[DFT-r2SCAN] Mn4H3 (space group #111): unit cell volume (Z = 1) = 67.69 Å³, volume per atom = 9.670 Å³